Calculated properties

La3SbTe2 (C2/c), 121Sb Mössbauer spectrum
functional: r²SCAN+rVV10
antimony isomer shift referenced to InSb: 1.21 mm/s
Sb Mössbauer quadrupole coupling constant e²qQ: 0.57 mm/s
electric field gradient Vzz at Sb: -1.29 ×10²¹ V/m²
Sb-site field-gradient asymmetry parameter: 0.13

ZnNi5Sb (P4/mmm), Sb-121 Mossbauer data
functional: r²SCAN
antimony isomer shift referenced to InSb: 1.91 mm/s
Sb Mössbauer quadrupole coupling constant e²qQ: 4.30 mm/s
electric field gradient Vzz at Sb: -9.81 ×10²¹ V/m²
Sb-site field-gradient asymmetry parameter: 0.00

BaK2Sb2O7 (I4/mmm), Sb-121 Mossbauer data
functional: r²SCAN
antimony isomer shift referenced to InSb: 7.45 mm/s
Sb Mössbauer quadrupole coupling constant e²qQ: 6.32 mm/s
electric field gradient Vzz at Sb: -14.4 ×10²¹ V/m²
Sb-site field-gradient asymmetry parameter: 0.00

Ga3Pb3SbSi2O14 (P321), Sb-121 Mossbauer data
functional: r²SCAN
antimony isomer shift referenced to InSb: 8.30 mm/s
Sb Mössbauer quadrupole coupling constant e²qQ: 1.47 mm/s
electric field gradient Vzz at Sb: -3.35 ×10²¹ V/m²
Sb-site field-gradient asymmetry parameter: 0.00

Pb2TmSbO6 (C2/m), 121Sb Mössbauer spectrum
functional: r²SCAN
antimony isomer shift referenced to InSb: 8.42 mm/s